Calculated properties

Crystal	Space group	System	Functional	Result
AgCuIn2Se4(101) surface	No. 82	top layer Se, then In and, on the other side, top layer Cu, then Se and Ag	r2SCAN+rVV10	surface energy averaged over both terminations 0.50 J m⁻²; directionally averaged mean tensile surface stress f 0.2 N/m
huntite-type yttrium gallium borate(01-12) surface	-	top layer O, then YBO (out of YGaB2O2) and O and, on the other side, top layer O, then GaBO (out of YGaB2O2), O and O	DFT-r2SCAN	surface energy averaged over both terminations 1.12 J m⁻²; ESS − EV (filled surface states) 0.71 eV; unoccupied surface-state position below the conduction band edge 1.46 eV; directionally averaged mean tensile surface stress f 1.1 N/m
Ag3Al2La(10-10) surface	No. 191	top layer Al, then 2 Ag and, on the other side, top layer LaAg, then Al	DFT-r2SCAN	surface energy averaged over both terminations 1.19 J m⁻²; directionally averaged mean tensile surface stress f 0.8 N/m
Nd3Ni2Sn7	Cmmm	(010) surface, ending in 2 Sn over Ni and, on the other side, ending in NdSn over 2 Sn	DFT-r2SCAN	surface energy averaged over both terminations 0.96 J m⁻²; directionally averaged mean tensile surface stress f 1.8 N/m
Co2O5P(103) surface	No. 141	top layer O, then P and, on the other side, top layer O, then O, Co and O	DFT-r2SCAN	surface energy averaged over both terminations 1.09 J m⁻²; directionally averaged mean tensile surface stress f 2.6 N/m
La4NiSn8(100) surface	No. 25	top layer half a layer of La2Sn4, then La2NiSn4	DFT-r2SCAN	surface energy averaged over both terminations 0.89 J m⁻²; directionally averaged mean tensile surface stress f 0.9 N/m
Cu3Au-type HfRh3(100) surface	-	top layer HfRh, then 2 Rh and, on the other side, top layer 2 Rh, then HfRh	DFT-r2SCAN	surface energy averaged over both terminations 2.56 J m⁻²; directionally averaged mean tensile surface stress f 2.4 N/m
Li2LaTa2O7	I4/mmm	(103) surface, ending in O over O and Li and, on the other side, ending in O over Li, O and TaO	DFT-r2SCAN	surface energy averaged over both terminations 0.98 J m⁻²; directionally averaged mean tensile surface stress f 0.8 N/m